SG4 run on TiPdAl5 [#123] finished: volume of the unit cell (Z = 1) = 113.0 Å³